Simulation summary

Crystal, Symmetry, Theory, Remark, Result
rhombohedral Zr5C2N3, #166, DFT-PBEsol, -, "conventional cell volume (hexagonal axes, 30 atoms) 366.2 Å³; volume per atom 12.21 Å³"
trigonal V2MoS2Se4, #156, r²SCAN+rVV10, -, conventional cell volume 182.4 Å³; number of atoms in the cell 9
cubic LiPd2, #227, OFR2, -, conventional cell volume (24 atoms) 388.4 Å³; volume per atom 16.18 Å³
tetragonal FeCu5Pt2, #139, DFT (r2SCAN), not the ground state, conventional cell volume (16 atoms) 202.4 Å³
tetragonal NiZn4, #139, DFT-PBEsol, -, conventional cell volume (10 atoms) 157.9 Å³
orthorhombic K4Ca2Cd2Bi3Sb, #42, PET-MAD-S 1.6 (machine-learned potential), -, conventional cell volume (48 atoms) 1730 Å³; volume per atom 36.03 Å³
Mn3CrAl2B4, Cm, DFT-PBEsol, -, conventional cell volume (20 atoms) 178.2 Å³
trigonal NiMnSe2, #164, DFT (r2SCAN), -, conventional cell volume 71.28 Å³; number of atoms in the cell 4; volume per atom 17.82 Å³
Zr3CoNiAuAl3, P-6, DFT (r2SCAN), -, conventional cell volume (9 atoms) 149.9 Å³
cubic FrPbF3, #221, MS-PBEl, -, conventional cell volume (5 atoms) 119.8 Å³
monoclinic CuAgCdGeTe4, #5, DFT-PBEsol, -, conventional cell volume 473.2 Å³; number of atoms in the cell 16
monoclinic Ti6Sb2O, #12, DFT-PBEsol, -, conventional cell volume (18 atoms) 288.2 Å³; volume per atom 16.01 Å³